Computed values

| Formula | Space group | Case | Functional | Remark | Result |
|---|---|---|---|---|---|
| RbYbFeSe3 | Cmcm | 57Fe Mössbauer spectrum | r2SCAN+rVV10 | - | δ_IS (Fe, rel. to α-Fe) 0.37 mm/s; nuclear quadrupole splitting of Fe -1.17 mm/s; zz component of the Fe electric-field-gradient tensor in its principal axis system -6.79 ×10²¹ V/m²; η_Q(Fe) 0.44; spin moment projected onto the Fe atomic sphere 3.40 μB |
| 1T-PtS2 | P-3m1 | - | r2SCAN+rVV10 | - | total magnetic moment per atom 0.0 μB per atom |
| Mn8Si2B3 | Pmmn | - | r2SCAN+DMFT at 600 K with a fixed double counting | - | minimum of the magnetic-ion character at the VBM and at the CBM (DMFT, 0 if gapless or if the gap is set by a wide band) 0.00 % |
| Fe3GaSi2 | P6/mmm | - | DFT-r2SCAN | - | average vacancy-set energy 2.20 eV |
| Nb3Sn(110) [Pm-3n] deposited on Te(10-10) [P3_121] | - | - | r2SCAN+rVV10 with HSE06 band edges | this method failed a lab check: a barrier's change between two metals on one substrate | n-type SBH 0.27 eV; p-type SBH 0.14 eV |
| BaMgSiS4 | P21/m | Sb substituting for Mg, 1 in 4 | DFT-r2SCAN | - | M_tot per cell 1 μB; largest local magnetic moment (spin contribution) 0.360 μB |
| FeNi3Zn2 | P4/mmm | - | DFT-r2SCAN | - | zz component of the Fe electric-field-gradient tensor in its principal axis system 2.10 ×10²¹ V/m²; η_Q(Fe) 0.00; zz component of the Zn electric-field-gradient tensor in its principal axis system -1.30 ×10²¹ V/m²; η_Q(Zn) 0.00; Zn NQCC (absolute value) 3.85 MHz; position of the highest-frequency peak in the zinc NQR spectrum 1.15 MHz |
| crystalline HfZrC2 on top of HfSiO4, interfacial oxygen 7 nm⁻² | - | - | r2SCAN with HSE06 band edges | a learned potential made the glass; doubtful | p-type SBH 4.66 eV |
| Na3DyCl6 | P21/c | - | r2SCAN+rVV10 | - | conduction-band effective mass 6.90 m_0 |
| Sc2CoAg | P4/mmm | - | DFT-r2SCAN | - | crystal density 6.00 g/cm^3 |
| Cu2NiF9 | P321 | - | DFT-r2SCAN | - | incompressibility 34 GPa |
| TaRuAs | F-43m | - | DFT-r2SCAN | - | crystal density 11.36 g/cm^3; ΔE vs. competing phases -27 meV atom⁻¹; cohesive energy per atom 6.21 eV per atom |
| Y3Pd3Al8 | Immm | - | DFT-r2SCAN | - | energy width ΔE of the hyperbolic window 0.00 eV; avg. Im ε_inter for λ from 800 to 2500 nm 38 |
| LiYPt2Ge2 | P-3m1 | - | DFT-r2SCAN | - | real part of the relative permittivity at 633 nm -6.9; ε_2 at 633 nm 11 |
| Ba2BiMnS5 | Cmc2_1 | - | r2SCAN+rVV10 | - | zz component of the Bi electric-field-gradient tensor in its principal axis system -30.9 ×10²¹ V/m²; η_Q(Bi) 0.02; Bi NQCC (absolute value) 315 MHz; position of the highest-frequency peak in the bismuth NQR spectrum 52.6 MHz; zz component of the Mn electric-field-gradient tensor in its principal axis system 8.52 ×10²¹ V/m²; η_Q(Mn) 0.17 |
| NpIr2Si2 | P4/nmm | - | DFT-r2SCAN | - | maximum spin moment within an atomic sphere 3.58 μB |